Calculated properties

We ran r2SCAN+rVV10 on Hg2GePo4 [I-4] and found that its solar absorptance at zero transmittance is 54 %, its visible light transmittance of a 10 nm film is 25 %, its width of the hyperbolic frequency range is 0.00 eV and its absorptive part ε<sub>2</sub> of the interband dielectric function averaged from 800 to 2500 nm is 11. We ran r2SCAN on Eu2Si [Pnma] and found that its solar absorptance at zero transmittance is 57 %, its visible light transmittance of a 10 nm film is 28 %, its width of the hyperbolic frequency range is 0.00 eV and its absorptive part ε<sub>2</sub> of the interband dielectric function averaged from 800 to 2500 nm is 17. We ran r2SCAN+rVV10 on La<sub>2</sub>SnTe [R-3m, no. 166] and found that its solar absorptance at zero transmittance is 61 %, its visible light transmittance of a 10 nm film is 39 %, its width of the hyperbolic frequency range is 0.00 eV and its absorptive part ε<sub>2</sub> of the interband dielectric function averaged from 800 to 2500 nm is 15. When Sr<sub>2</sub>ZnSn<sub>3</sub> [P6<sub>3</sub>/mmc, no. 194] is calculated with r2SCAN, the solar absorptance at zero transmittance is 50 %, the visible light transmittance of a 10 nm film is 17 %, the width of the hyperbolic frequency range is 0.00 eV and the absorptive part ε<sub>2</sub> of the interband dielectric function averaged from 800 to 2500 nm is 8.0. We ran r2SCAN+rVV10 on anti-ReO3-type sodium nitride and found that its solar absorptance at zero transmittance is 75 %, its visible light transmittance of a 10 nm film is 69 % and its absorptive part ε<sub>2</sub> of the interband dielectric function averaged from 800 to 2500 nm is 6.0.